Simulation summary

rMS-RPBEl gives K2InBr5 (#5) a cell volume (16 atoms) of 757.5 Å³.

PBE+U gives Sr3CoMnO6 (R-3c) a volume of the unit cell (hexagonal axes, 66 atoms) of 870.5 Å³.

rVV10 predicts that AlInAs2 (P-3m1) has a cell volume V of 211.9 Å³ and a number of atoms in the cell of 8.

PBEsol gives Pb4Cd2Se3Te3 (#8) a unit cell volume (24 atoms) of 688.5 Å³.

PBEsol predicts that Ti2TaN3 (Immm) has a unit cell volume of 116.8 Å³ and a number of atoms in the cell of 12.

r2SCAN gives Ba2CuO2F2 (#139) a cell volume V of 235.3 Å³ and a number of atoms in the cell of 14.

PBE+D3(BJ) gives W3MoSe8 (#25) a unit cell volume of 237.3 Å³, a number of formula units Z of 1 and a volume per atom of 19.78 Å³.

PBE predicts that SrNi2As2 (#139) has a unit cell volume (Z = 2) of 184.1 Å³ and a volume per atom of 18.41 Å³.

r2SCAN predicts that Ta44CrB90 (#12) has a conventional cell volume of 2457 Å³ and a number of atoms in the cell of 270.

optB86b-vdW gives PdPb3Bi2 (#123) a unit cell volume (Z = 1) of 166.1 Å³ and a volume per atom of 27.69 Å³.

r2SCAN gives BaMnRhP2 (#119) a cell volume of 191.8 Å³ and a number of formula units Z of 2.

PBEsol gives LiO (P-62m) a cell volume V (12 atoms) of 96.62 Å³.

r2SCAN+SOC predicts that Ta4Mo3Ir (#47) has a volume of the conventional unit cell (8 atoms) of 131.8 Å³.

r2SCAN gives Mg2Sn3O8 (P63mc) a unit-cell volume of 315.1 Å³ and a number of formula units Z of 2.

r2SCAN predicts that Ra2BiSb3O12 (C2) has a unit cell volume (36 atoms) of 607.1 Å³.

HSE06 gives In2Mo3O12 (Pbcn) a unit cell volume of 1281 Å³ and a number of formula units Z of 4.